[r2SCAN+rVV10] RbLiCrO4 (P31c): cell volume (Z = 2) = 223.4 Å³, volume per atom = 15.96 Å³
[PET-MAD-S 1.6 (machine-learned potential)] indium bismuthide (InBi) (P63/mmc): unit cell volume (4 atoms) = 125.2 Å³
[r2SCAN+rVV10] RbYbF3 (Pm-3m): volume of the unit cell = 92.05 Å³, number of atoms in the cell = 5
[MACE-MPA-0 (machine-learned potential)] CdHg5Se2Te4 (Cm): cell volume V (Z = 2) = 838.1 Å³, volume per atom = 34.92 Å³
[LAK] rock-salt yttrium monosulfide: unit-cell volume = 174.5 Å³, number of atoms in the cell = 8
[r2SCAN+D3(BJ)] ZrSnS3Se (P3m1): unit cell volume (6 atoms) = 142.0 Å³, volume per atom = 23.67 Å³
[HSE] CaMgAg2Au3 (C2): unit cell volume = 278.1 Å³, number of atoms in the cell = 14
[GGA-PBE] EuPtIn (Pnma): unit cell volume = 285.2 Å³, number of formula units Z = 4
[PET-OMat-S (machine-learned potential)] SbFeO3 (R3c): volume of the conventional unit cell (hexagonal axes) = 411.3 Å³, number of formula units Z = 6, volume per atom = 13.71 Å³
[r2SCAN+rVV10] LaGeI (P4/nmm): cell volume V (6 atoms) = 184.8 Å³, volume per atom = 30.80 Å³
[MACE-MPA-0 (machine-learned potential)] Ta4IrRuAl6 (P-3m1): volume of the conventional unit cell = 186.8 Å³, number of atoms in the cell = 12
[r²SCAN] TaZr2CN2 (Imm2): volume of the unit cell (Z = 2) = 141.8 Å³, volume per atom = 11.81 Å³
[GGA-PBEsol] Zr3SiC (Pm-3m): unit cell volume (5 atoms) = 87.09 Å³
[PET-OMat-S (machine-learned potential)] LiCuGa2Te4 (I-42m): volume of the unit cell = 466.1 Å³, number of atoms in the cell = 16
[GGA-PBEsol] VCr2Mn (F-43m): unit-cell volume = 180.4 Å³, number of atoms in the cell = 16
[r²SCAN] Li15Mg3N7 (P3m1): unit cell volume = 263.5 Å³, number of formula units Z = 1